First-principles data

The Li interstitial (Li(i)) in monoclinic Ge(SO3)2 [No. 14] (in the growth that favours it most) was studied in r²SCAN with HSE06 band edges, where its formation energy with Fermi level at valence band top (charge +1) equals -1.28 eV.
Within r²SCAN with HSE06 band edges, a La dopant on a Sr site (La(Sr)) in monoclinic Sr6Sc2Al4O15 [No. 5] (site 2b at 0 0.94 0.5, in the growth that favours it most) (remark: further charges may be stable) is found to have a formation energy with Fermi level at valence band top (charge +1) of -4.18 eV.
Within r²SCAN+rVV10 with HSE06 band edges, a missing Al atom (v(Al)) in orthorhombic YMgAlSe4 [No. 74] (in the growth that favours it most) (remark: further charges may be stable) is found to have a formation energy with Fermi level at valence band top (charge +3) of 1.30 eV, a formation energy with Fermi level at valence band top (charge +2) of 1.37 eV, a formation energy with Fermi level at valence band top (charge +1) of 1.71 eV, a formation energy with Fermi level at valence band top (charge -1) of 3.90 eV, a formation energy with Fermi level at valence band top (charge -2) of 4.62 eV and a formation energy with Fermi level at valence band top (charge -3) of 5.25 eV.
Within r²SCAN+rVV10 with HSE06 band edges, a Cl interstitial (Cl(i)) in orthorhombic GaTeCl [No. 58] (in the growth that favours it most) is found to have a formation energy with Fermi level at valence band top (charge +1) of 0.66 eV and a formation energy with Fermi level at valence band top (charge -1) of 3.01 eV.
Within r²SCAN with HSE06 band edges, Bi on Ta's site in Aurivillius-phase SrBi2Ta2O9 [Cmc21] (in the growth that favours it most) is found to have a formation energy with Fermi level at valence band top (charge 0) of 1.12 eV, a formation energy with Fermi level at valence band top (charge -1) of 3.55 eV and a formation energy with Fermi level at valence band top (charge -2) of 5.62 eV.
A Nd dopant on a Cd site (Nd(Cd)) in orthorhombic Cu2CdGeSe2S2 [No. 42] (in the growth that favours it most) was studied in r²SCAN with HSE06 band edges, where its formation energy with Fermi level at valence band top (charge +1) equals 0.70 eV, its formation energy with Fermi level at valence band top (charge 0) equals 1.91 eV and its formation energy with Fermi level at valence band top (charge -1) equals 3.53 eV.
An Y dopant on a Ga site (Y(Ga)) in GaN (in the growth that favours it most) was studied in r²SCAN with HSE06 band edges, where its formation energy with Fermi level at valence band top (charge 0) equals 1.69 eV.
Within r²SCAN with HSE06 band edges, a missing Sb atom (v(Sb)) in cubic Tb3Cu3Sb4 [No. 220] (in the growth that favours it most) is found to have a formation energy with Fermi level at valence band top (charge +2) of 2.60 eV, a formation energy with Fermi level at valence band top (charge +1) of 2.54 eV, a formation energy with Fermi level at valence band top (charge 0) of 2.60 eV, a formation energy with Fermi level at valence band top (charge -1) of 2.87 eV, a formation energy with Fermi level at valence band top (charge -2) of 3.83 eV and a formation energy with Fermi level at valence band top (charge -3) of 4.96 eV.
Within r²SCAN+rVV10 with HSE06 band edges, a Sn antisite on the Zr site (Sn(Zr)) in monoclinic ZrSnF6 [No. 13] (in the growth that favours it most) (remark: further charges may be stable) is found to have a formation energy with Fermi level at valence band top (charge -1) of 3.94 eV and a formation energy with Fermi level at valence band top (charge -2) of 6.30 eV.
Within r²SCAN+rVV10 with HSE06 band edges, the H interstitial (H(i)) in vacancy-ordered double perovskite Cs2TeI6 (in the growth that favours it most) (remark: further charges may be stable) is found to have a formation energy with Fermi level at valence band top (charge +1) of 0.68 eV, a formation energy with Fermi level at valence band top (charge 0) of 1.69 eV and a formation energy with Fermi level at valence band top (charge -1) of 3.70 eV.
A missing O atom (v(O)) in PbFCl-type NdOCl (in the growth that favours it most) was studied in r²SCAN with HSE06 band edges (remark: further charges may be stable), where its formation energy with Fermi level at valence band top (charge +2) equals -7.36 eV, its formation energy with Fermi level at valence band top (charge +1) equals -4.16 eV and its formation energy with Fermi level at valence band top (charge 0) equals 0.04 eV.
A La dopant on a Hg site (La(Hg)) in monoclinic Hg2ZnTe3 [No. 9] (site 4a at 0 0.08 0, in the growth that favours it most) was studied in r²SCAN+rVV10 with HSE06 band edges, where its formation energy with Fermi level at valence band top (charge +1) equals 1.04 eV, its formation energy with Fermi level at valence band top (charge 0) equals 1.69 eV and its formation energy with Fermi level at valence band top (charge -1) equals 3.12 eV.
A Zr interstitial (Zr(i)) in rhombohedral BaZrO3 [No. 167] (in the growth that favours it most) was studied in r²SCAN with HSE06 band edges, where its formation energy with Fermi level at valence band top (charge -2) equals 15.90 eV.
Within r²SCAN+rVV10 with HSE06 band edges, a missing As atom (v(As)) in hexagonal BaAgAs [No. 194] (in the growth that favours it most) is found to have a formation energy with Fermi level at valence band top (charge +2) of 2.17 eV and a formation energy with Fermi level at valence band top (charge +1) of 1.65 eV.
Within r²SCAN with HSE06 band edges, Cl on O's site in wolframite-type GaTaO4 [P2/c] (site 4g at 0.23 0.11 0.92, in the growth that favours it most) is found to have a formation energy with Fermi level at valence band top (charge 0) of 3.14 eV and a formation energy with Fermi level at valence band top (charge -1) of 7.85 eV.
A Li dopant on a Be site (Li(Be)) in tetragonal Cu2BeSiS4 [No. 121] (in the growth that favours it most) was studied in r²SCAN with HSE06 band edges (remark: further charges may be stable), where its formation energy with Fermi level at valence band top (charge -1) equals 0.97 eV.
In on Cd's site in Cd4TeSe2S [I-42m] (in the growth that favours it most) was studied in r²SCAN+rVV10 with HSE06 band edges, where its formation energy with Fermi level at valence band top (charge +1) equals -1.12 eV and its formation energy with Fermi level at valence band top (charge 0) equals 0.42 eV.
Within r²SCAN with HSE06 band edges, a Ti dopant on an Al site (Ti(Al)) in sillimanite (Al2SiO5) (site 4c at 0.15 0.25 0.36, in the growth that favours it most) is found to have a formation energy with Fermi level at valence band top (charge +1) of -3.11 eV, a formation energy with Fermi level at valence band top (charge 0) of 1.32 eV, a formation energy with Fermi level at valence band top (charge -2) of 14.04 eV and a formation energy with Fermi level at valence band top (charge -3) of 21.61 eV.
An Er dopant on a Ga site (Er(Ga)) in tetragonal ordered GaSb0.5P0.5 [No. 122] (in the growth that favours it most) was studied in r²SCAN with HSE06 band edges, where its formation energy with Fermi level at valence band top (charge +2) equals 3.02 eV, its formation energy with Fermi level at valence band top (charge 0) equals 2.23 eV, its formation energy with Fermi level at valence band top (charge -1) equals 3.93 eV and its formation energy with Fermi level at valence band top (charge -3) equals 7.83 eV.
Within r²SCAN+rVV10 with HSE06 band edges, I on Te's site in Ga2Te5 [I4/m] (site 8h at 0.19 0.33 0, in the growth that favours it most) (remark: further charges may be stable) is found to have a formation energy with Fermi level at valence band top (charge +1) of 0.49 eV and a formation energy with Fermi level at valence band top (charge 0) of 2.00 eV.
Within r²SCAN with HSE06 band edges, Bi on Lu's site in LuBi3O6 [R-3] (site 3a at 0 0 0, in the growth that favours it most) (remark: further charges may be stable) is found to have a formation energy with Fermi level at valence band top (charge +2) of -2.24 eV.
Within r²SCAN+rVV10 with HSE06 band edges, a Pb dopant on a Bi site (Pb(Bi)) in orthorhombic BiO(IO3) [No. 29] (in equilibrium with the phases into which the crystal would decompose) (remark: further charges may be stable) is found to have a formation energy with Fermi level at valence band top (charge 0) of 1.02 eV and a formation energy with Fermi level at valence band top (charge -1) of 2.10 eV.
Within r²SCAN with HSE06 band edges, Li vacancy in Li4GeO4 [Cmcm] (site 8g at 0.15 0.27 0.25, in the growth that favours it most) (remark: further charges may be stable) is found to have a formation energy with Fermi level at valence band top (charge 0) of 1.52 eV and a formation energy with Fermi level at valence band top (charge -1) of 3.04 eV.
Within r²SCAN with HSE06 band edges, Sb on Sn's site in rutile SnO2 [P42/mnm] (in the growth that favours it most) (remark: further charges may be stable) is found to have a formation energy with Fermi level at valence band top (charge +1) of -2.94 eV.